| formula | symmetry | functional | result |
|---|---|---|---|
| LiGaTe₂ | R3m | MACE-MPA-0 (machine-learned potential) | cell volume (hexagonal axes) 365.9 Å³; number of atoms in the cell 12 |
| Zr4HfO10 | Immm | GGA-PBEsol | cell volume 323.9 Å³; number of atoms in the cell 30 |
| Zn₅Se₂Te₃ | R3m | Stillinger-Weber (force field) | cell volume (hexagonal axes) 782.6 Å³; number of formula units Z 3 |
| EuBi₃ | P4/mmm | GGA-PBEsol | cell volume 119.2 Å³; number of formula units Z 1 |
| TiHfSiGe | Pmmm | PET-OMAD-S (machine-learned potential) | cell volume 131.1 Å³; number of formula units Z 2 |
| HfZr₃Ge₄ | Cm | GGA-PBEsol | cell volume 290.5 Å³; number of atoms in the cell 16; volume per atom 18.16 Å³ |
| NaOsF₆ | R3̄ | GGA-PBEsol | cell volume (hexagonal axes) 329.4 Å³; number of formula units Z 3; volume per atom 13.73 Å³ |
| MgCdSe₂ | P4̄m2 | DFT-LDA | cell volume 104.9 Å³; number of formula units Z 1 |
| NbAu₂ | P6/mmm | r²SCAN | cell volume (Z = 1) 51.60 Å³ |
| NaTaTe2 | P63/mmc | r²SCAN | cell volume (8 atoms) 201.9 Å³; volume per atom 25.24 Å³ |
| Ta₂O₅ | Cmmm | GGA-PBEsol | cell volume (Z = 2) 193.5 Å³ |
| CsScThSe₅ | Cmcm | r2SCAN+rVV10 | cell volume 944.0 Å³; number of formula units Z 4 |
| GaSiTe | R3̄m | HSE | cell volume (hexagonal axes, Z = 6) 511.9 Å³ |
| MnCoAl2 | P4/mmm | GGA-PBEsol | cell volume (4 atoms) 47.09 Å³ |
| Sb₂As₂Se₅I₂ | C2 | r2SCAN+rVV10 | cell volume 668.8 Å³; number of formula units Z 2 |
| In3Se | C2/m | GGA-PBEsol | cell volume 206.5 Å³; number of formula units Z 2 |
| LuScAs | P4/nmm | GGA-PBE | cell volume (6 atoms) 128.4 Å³; volume per atom 21.40 Å³ |
| cubic PbZrO3 | Pm-3m | PBE0 | cell volume (Z = 1) 71.40 Å³ |
| Zr₃AgZn₂ | P4/mmm | GGA-PBEsol | cell volume 109.7 Å³; number of atoms in the cell 6; volume per atom 18.29 Å³ |
| BaVAsO₆ | P312 | HSE | cell volume (Z = 1) 122.9 Å³ |
| Na₂SeF₆ | P3̄1m | r²SCAN | cell volume (9 atoms) 119.7 Å³ |
| TlBa₂SbO₆ | Fm3̄m | r²SCAN | cell volume (40 atoms) 596.8 Å³ |
| KNi₂Se₂ | I4/mmm | GGA-PBEsol | cell volume (10 atoms) 192.4 Å³ |
| CsLiMoO4 | F-43m | r²SCAN | cell volume 625.0 Å³; number of formula units Z 4 |